We ran r2SCAN on Hf5GaSn3 (space group P6_3/mcm) and found that its constant-volume heat capacity at 50 K is 89.1 J/(mol K), its constant-volume heat capacity at 100 K is 166.5 J/(mol K), its constant-volume heat capacity at 200 K is 207.0 J/(mol K), its constant-volume heat capacity at 298 K is 216.0 J/(mol K), its constant-volume heat capacity at 600 K is 222.3 J/(mol K) and its constant-volume heat capacity at 1000 K is 224.1 J/(mol K).
When arsenopyrite-type RuSbTe is calculated with r2SCAN, the constant-volume heat capacity at 50 K is 19.2 J/(mol K), the constant-volume heat capacity at 100 K is 47.4 J/(mol K), the constant-volume heat capacity at 200 K is 66.0 J/(mol K), the constant-volume heat capacity at 298 K is 70.5 J/(mol K), the constant-volume heat capacity at 600 K is 73.8 J/(mol K) and the constant-volume heat capacity at 1000 K is 74.4 J/(mol K).
We ran r2SCAN on Ni3PtSi4 (space group P2_1/m) and found that its constant-volume heat capacity at 50 K is 28.8 J/(mol K), its constant-volume heat capacity at 100 K is 86.4 J/(mol K), its constant-volume heat capacity at 200 K is 152.0 J/(mol K), its constant-volume heat capacity at 298 K is 175.2 J/(mol K), its constant-volume heat capacity at 600 K is 192.8 J/(mol K) and its constant-volume heat capacity at 1000 K is 196.8 J/(mol K).
We ran r2SCAN+U+rVV10 on Mn3In2Cl8 (space group C2/m) and found that its constant-volume heat capacity at 50 K is 133 J/(mol K), its constant-volume heat capacity at 100 K is 233 J/(mol K), its constant-volume heat capacity at 200 K is 295 J/(mol K), its constant-volume heat capacity at 298 K is 311 J/(mol K), its constant-volume heat capacity at 600 K is 321 J/(mol K) and its constant-volume heat capacity at 1000 K is 322 J/(mol K).
When Sr2GaSbSe5 (space group Cmc21) is calculated with r2SCAN+rVV10, the constant-volume heat capacity at 50 K is 97.2 J/(mol K), the constant-volume heat capacity at 100 K is 170.1 J/(mol K), the constant-volume heat capacity at 200 K is 207.9 J/(mol K), the constant-volume heat capacity at 298 K is 216.9 J/(mol K), the constant-volume heat capacity at 600 K is 222.3 J/(mol K) and the constant-volume heat capacity at 1000 K is 224.1 J/(mol K).
We ran r2SCAN on YAlTeO6 (space group P-31c) and found that its constant-volume heat capacity at 50 K is 16.2 J/(mol K), its constant-volume heat capacity at 100 K is 52.2 J/(mol K), its constant-volume heat capacity at 200 K is 117.0 J/(mol K), its constant-volume heat capacity at 298 K is 158.4 J/(mol K), its constant-volume heat capacity at 600 K is 203.4 J/(mol K) and its constant-volume heat capacity at 1000 K is 216.0 J/(mol K).
We ran r2SCAN+rVV10 on TlNdS2 (space group R-3m) and found that its constant-volume heat capacity at 50 K is 41.6 J/(mol K), its constant-volume heat capacity at 100 K is 70.0 J/(mol K), its constant-volume heat capacity at 200 K is 90.0 J/(mol K), its constant-volume heat capacity at 298 K is 95.2 J/(mol K), its constant-volume heat capacity at 600 K is 98.4 J/(mol K) and its constant-volume heat capacity at 1000 K is 99.2 J/(mol K).
When HoCr6Ge6 (space group Amm2) is calculated with r2SCAN, the constant-volume heat capacity at 50 K is 79 J/(mol K), the constant-volume heat capacity at 100 K is 195 J/(mol K), the constant-volume heat capacity at 200 K is 281 J/(mol K), the constant-volume heat capacity at 298 K is 303 J/(mol K), the constant-volume heat capacity at 600 K is 318 J/(mol K) and the constant-volume heat capacity at 1000 K is 322 J/(mol K).
We ran r2SCAN+U on FeAl2O4 (space group I4_1/amd) and found that its constant-volume heat capacity at 50 K is 7.7 J/(mol K), its constant-volume heat capacity at 100 K is 31.5 J/(mol K), its constant-volume heat capacity at 200 K is 85.4 J/(mol K), its constant-volume heat capacity at 298 K is 119.7 J/(mol K), its constant-volume heat capacity at 600 K is 157.5 J/(mol K) and its constant-volume heat capacity at 1000 K is 168.0 J/(mol K). Experimentally, FeAl2O4 (Fd-3m) has a heat capacity of 123 J/(mol K) (powder, 298 K, adiabatic calorimetry).
When K2NaBP2 (space group C2/m) is calculated with r2SCAN+rVV10, the constant-volume heat capacity at 50 K is 49.8 J/(mol K), the constant-volume heat capacity at 100 K is 91.2 J/(mol K), the constant-volume heat capacity at 200 K is 120.6 J/(mol K), the constant-volume heat capacity at 298 K is 131.4 J/(mol K), the constant-volume heat capacity at 600 K is 142.8 J/(mol K) and the constant-volume heat capacity at 1000 K is 147.0 J/(mol K).
We ran r2SCAN+U on Cs2NaMnF6 (space group I4/mmm) and found that its constant-volume heat capacity at 50 K is 65 J/(mol K), its constant-volume heat capacity at 100 K is 138 J/(mol K), its constant-volume heat capacity at 200 K is 202 J/(mol K), its constant-volume heat capacity at 298 K is 224 J/(mol K), its constant-volume heat capacity at 600 K is 242 J/(mol K) and its constant-volume heat capacity at 1000 K is 247 J/(mol K).
When BaCaMgSbP (space group Cmc2_1) is calculated with r2SCAN+rVV10, the constant-volume heat capacity at 50 K is 41.5 J/(mol K), the constant-volume heat capacity at 100 K is 81.5 J/(mol K), the constant-volume heat capacity at 200 K is 110.0 J/(mol K), the constant-volume heat capacity at 298 K is 117.5 J/(mol K), the constant-volume heat capacity at 600 K is 123.0 J/(mol K) and the constant-volume heat capacity at 1000 K is 124.0 J/(mol K).
When CsCl-type ZrCo is calculated with r2SCAN, the constant-volume heat capacity at 50 K is 12.2 J/(mol K), the constant-volume heat capacity at 100 K is 32.2 J/(mol K), the constant-volume heat capacity at 200 K is 44.4 J/(mol K), the constant-volume heat capacity at 298 K is 47.2 J/(mol K), the constant-volume heat capacity at 600 K is 49.2 J/(mol K) and the constant-volume heat capacity at 1000 K is 49.6 J/(mol K).
We ran r2SCAN on hexagonal Mn5Si3 (space group P6_3/mcm) and found that its constant-volume heat capacity at 50 K is 24.0 J/(mol K), its constant-volume heat capacity at 100 K is 84.0 J/(mol K), its constant-volume heat capacity at 200 K is 150.4 J/(mol K), its constant-volume heat capacity at 298 K is 174.4 J/(mol K), its constant-volume heat capacity at 600 K is 192.8 J/(mol K) and its constant-volume heat capacity at 1000 K is 196.8 J/(mol K). Experiment gives Mn5Si3 (P63/mcm) a heat capacity of 195.49 J/(mol K) (298.15 K).
We ran r2SCAN+rVV10 on MnGa2Te3S (space group P1) and found that its constant-volume heat capacity at 50 K is 67.2 J/(mol K), its constant-volume heat capacity at 100 K is 119.0 J/(mol K), its constant-volume heat capacity at 200 K is 155.4 J/(mol K), its constant-volume heat capacity at 298 K is 165.2 J/(mol K), its constant-volume heat capacity at 600 K is 172.2 J/(mol K) and its constant-volume heat capacity at 1000 K is 173.6 J/(mol K).
We ran r2SCAN on Bi2MgS4 (space group C2/m) and found that its constant-volume heat capacity at 50 K is 52.5 J/(mol K), its constant-volume heat capacity at 100 K is 105.7 J/(mol K), its constant-volume heat capacity at 200 K is 150.5 J/(mol K), its constant-volume heat capacity at 298 K is 162.4 J/(mol K), its constant-volume heat capacity at 600 K is 171.5 J/(mol K) and its constant-volume heat capacity at 1000 K is 173.6 J/(mol K).